Simulation summary

Mg2STe (P3m1), -1% uniaxial strain along [0001] by r2SCAN => lowest optical phonon at the zone centre (negative if imaginary) 32.36 cm⁻¹
MgSi<sub>2</sub>SrZn<sub>2</sub> (P-3m1, no. 164) by HSE06 => lowest optical phonon at the zone centre (negative if imaginary) 63.77 cm⁻¹
InGaAl3Sb5 (Imm2) by LDA => lowest optical phonon at the zone centre (negative if imaginary) 40.06 cm⁻¹
GaLaPdZn (R3m, no. 160) by PET-OMAD-S (machine-learned potential) => lowest optical phonon at the zone centre (negative if imaginary) 88.04 cm⁻¹
HfPbPd (F-43m, no. 216) by MACE-MPA-0 (machine-learned potential) => lowest optical phonon at the zone centre (negative if imaginary) 105.2 cm⁻¹
Y2Ir2Cd (Immm) by PBEsol => lowest optical phonon at the zone centre (negative if imaginary) 80.65 cm⁻¹, electron-phonon coupling constant λ 0.882, electrons' mean free path at 300 K 4.691 nm
CoLuSi (P4/nmm, no. 129) by HISS => lowest optical phonon at the zone centre (negative if imaginary) 107.6 cm⁻¹
chalcopyrite CdSb<sub>2</sub>Sn, +1.2% (100) biaxial strain by r2SCAN => lowest optical phonon at the zone centre (negative if imaginary) 35.82 cm⁻¹